Calculated properties

Q: What does r²SCAN with HSE06 band edges give for the point defect V(Ga) in zinc-blende gallium monoarsenide [F-43m, no. 216] (optimal growth conditions for forming the defect)?
A: The energy of defect formation with the Fermi level at the gap centre is 2.40 eV.

Q: What does r²SCAN with HSE06 band edges give for the point defect V(O) in La2Pd2O5 [P42/m, no. 84] (Wyckoff 2e, fractional coordinates (0, 0, 0.25), defect formation energy minimized over allowed chemical potentials) (remark: further charges may be stable)?
A: The energy of defect formation with the Fermi level at the gap centre is 2.35 eV.

Task: estimate the r²SCAN with HSE06 band edges result for the point defect Li(Sr) in SrCa(CO3)2 [Pmc21, no. 26] (optimal growth conditions for forming the defect) (remark: further charges may be stable).
Answer: energy of defect formation with the Fermi level at the gap centre -0.04 eV

Q: What does r²SCAN with HSE06 band edges give for Ca vacancy in Ca5P8 [C2/m] (site 2a at 0 0 0, in the growth that favours it most)?
A: The energy of defect formation with the Fermi level at the gap centre is 2.02 eV.